First-principles data

r2SCAN with HSE06 band edges gives an oxygen monovacancy (VO) in Ge1 Mg2 O4 (No. 74) (8i site, fractional coordinates 0.22, 0.25, 0.0, growth regime where this defect forms most readily) a formation energy (charge +2, Fermi level at VBM) of -3.30 eV, a formation energy (charge +1, Fermi level at VBM) of -0.22 eV, a formation energy (charge 0, Fermi level at VBM) of 2.96 eV, a formation energy (charge -1, Fermi level at VBM) of 7.93 eV and a formation energy (charge -2, Fermi level at VBM) of 13.18 eV.

r2SCAN+rVV10 with HSE06 band edges predicts that an arsenic monovacancy (VAs) in As1 In1 Te1 Zn1 (No. 160) (optimal growth conditions for forming the defect) (remark: further charges may be stable) has a formation energy (charge -3, Fermi level at VBM) of 5.60 eV.